1. monoclinic DyPmS4Tl2 [P2/m, monoclinic]: r2SCAN+rVV10 hole mass (normal to the ab plane) 0.21 m_e, hole mass (along b) 0.55 m_e, hole mass (along a) 0.55 m_e
2. AcAlWO6 [P-31c]: r2SCAN hole mass (in the ab plane) 1.6 m_e, hole mass (along c) 1.2 m_e
3. trigonal Pb2Sb2Te5 [P-3m1, trigonal]: r2SCAN+rVV10 hole mass (in the ab plane) 0.13 m_e, hole mass (along c) 0.70 m_e
4. monoclinic C17H11N3O3 [P2_1, monoclinic]: r2SCAN+rVV10 hole mass (at 16° from c) 16 m_e, hole mass (at 16° from the normal to the bc plane) 31 m_e